At the HSE06 level, monoclinic Pa2MgSb2N2 [C2/m] shows a calculated energy gap of 0.42 eV.
According to LDA, fcc Rh (ε_biax = -1% in the (110) plane) has a calculated energy gap of 0.00 eV. Experiment gives unstrained Rh (Fm-3m) a band gap of 0 eV (a metal, no gap).
At the HSE06 level, monoclinic H8NC3Cl [P21/c] (+2.4% strain along [010], no Poisson relaxation) shows a calculated energy gap of 6.92 eV.
According to HSE06, tetragonal Cd5SeS4 [I-4] has a calculated energy gap of 1.96 eV.
At the HSE06 level, monoclinic BaCaPtO3 [C2/m] shows a calculated energy gap of 2.17 eV.
At the LDA level, 3R-CuInO2 shows a calculated energy gap of 0.38 eV.
At the r2SCAN level, monoclinic Sr2MgO2I2 [C2/m] (ε_biax = +1% in the (001) plane) shows a calculated energy gap of 4.04 eV.
At the HSE06 level, cubic Ge13Si4 [Fd-3m] shows a calculated energy gap of 1.58 eV.
At the HSE06 level, IrMn8 [I4/mmm] (remark: not the ground state; doubtful) shows a calculated energy gap of 0.00 eV.
According to r2SCAN, monoclinic Ta6NbRu3 [P21/m] has a calculated energy gap of 0.00 eV.
At the r2SCAN level, monoclinic NaLiLuSbS4 [P2/m] shows a calculated energy gap of 1.79 eV.
According to HSE06, PbBe2(BO3)2 [P-1] has a calculated energy gap of 4.89 eV.
At the LAK level, trigonal Y3Zr2N4 [P-3m1] shows a calculated energy gap of 0.00 eV.
According to r2SCAN, orthorhombic Sc7Ru2Te2 [Imm2] has a calculated energy gap of 0.00 eV.
At the r2SCAN+rVV10 level, orthorhombic MoCoPd3P5 [Pbca] shows a calculated energy gap of 0.00 eV.
According to r2SCAN+rVV10, tetragonal Cs2PbAt2Cl2 [I4/mmm] has a calculated energy gap of 2.62 eV.